Calculated properties

- LiBiCr2O8 in I-4, No. 82: r2SCAN+rVV10 volume of the conventional unit cell 283.7 Å³, number of atoms in the cell 24, volume per atom 11.82 Å³